compound	space group	case	functional	remark	relative energy (reference: run with ferromagnetic initial moments) [meV per Co atom]
cobalt gallium germanide Co₆Ga₅Ge	Cmmm	spin-paired calculation	DFT-r2SCAN	doubtful: it includes the strain energy of another functional's geometry	76.57